DFT results

When the Al(C) defect in diamond (C) is calculated with r2SCAN with HSE06 band edges, the number of unpaired electrons per defect of charge +1 is 2, the number of unpaired electrons per defect of charge 0 is 1 and the number of unpaired electrons per defect of charge -1 is 0.00. We ran r2SCAN+rVV10 with HSE06 band edges on C on Sb's site in Ca6Sb2AsP in P21/c (remark: further charges may be stable) and found that its number of unpaired electrons per defect of charge +3 is 2, its number of unpaired electrons per defect of charge +2 is 1, its number of unpaired electrons per defect of charge 0 is 1 and its number of unpaired electrons per defect of charge -1 is 0.00.